Simulation summary

crystal	functional	relative energy E_rel (reference: P-3m1 structure) [meV atom⁻¹]
B8 MgTe	RPA@r²SCAN	-36.81